DFT results

| formula | symmetry | theory | result |
|---|---|---|---|
| Cu2CdWO4 (copper cadmium tungsten oxide) | #107 | DFT-PBEsol | conventional cell volume (16 atoms) 254.3 Å³ |
| Rh-Pd compound RhPd8 | #139 | r²SCAN+SOC | conventional cell volume 266.1 Å³; number of atoms in the cell 18 |
| CrFeSb2 (chromium iron antimonide) | #164 | MACE-MPA-0 (machine-learned potential) | conventional cell volume 75.43 Å³; number of formula units Z 1 |
| V2CrSi | P42/mmc | DFT-PBE | conventional cell volume 99.20 Å³; number of atoms in the cell 8 |